anti-NiAs-type NbN, biaxially strained by -1% in the (0001) plane by PBE (remark: without LO-TO splitting) → top zone-centre optical mode 648 cm-1
Li<sub>4</sub>Be<sub>2</sub>GeSi in P-6m2, No. 187 by r2SCAN with the coupling to phonons → γ (r2SCAN) 2.04 mJ/(mol K²)
sulvanite Cu3NbS4 in P-43m by PBEsol → bulk modulus B 46 GPa
Hg2InNbF6 in P3 by r2SCAN+rVV10 → lowest principal plasma energy 0.19 eV, flat-surface solar absorptance 55 %, plasmonic quality factor −ε<sub>1</sub>/ε<sub>2</sub> at 633 nm 0.87, reflectivity R(λ = 633 nm) 52 %
cesium iron tin selenide (CsFeSnSe<sub>3</sub>) in Fmmm, No. 69 by r2SCAN linear response, Monte Carlo → T_N (linear response) 534 K
B2 PdCu in Pm-3m, at 20 GPa by r2SCAN → average v<sub>F</sub> 4.373 10⁵ m/s, Drude ħω_p (rms average over x, y and z) 6.453 eV, product of resistivity and electron mean free path, averaged over directions 8.592 10⁻¹⁶ Ω m²
K<sub>4</sub>HI<sub>3</sub> in Pm-3m, No. 221 by PBEsol (remark: doubtful: the cell and its end members may not have kept one structure) → ΔH<sub>mix</sub> relative to KI (Fm-3m) and KH (Fm-3m) 71.84 meV atom⁻¹
AcBiTe in I4/mmm by r2SCAN → flat-surface solar absorptance 52 %, plasmonic quality factor −ε<sub>1</sub>/ε<sub>2</sub> at 633 nm 0.00, reflectivity R(λ = 633 nm) 34 %, daylight transmittance at a film thickness of 10 nm 71 %